DFT results

We ran r²SCAN on MnIr4Al3 [I4/mmm] (remark: metallic, and in good metals electrons carry most of the heat) and found that its bulk over shear modulus is 1.84, its longitudinal sound speed is 5.51 km/s, its transverse sound speed is 3.09 km/s, its mean sound speed is 3.44 km/s, its Debye temperature is 430 K and its minimum lattice thermal conductivity is 1.1 W/(m K).
We ran r²SCAN on the (100) surface of Pu2Rh2In [P4/mbm] (11.1 Å film) and found that its surface energy is 1.21 J/m².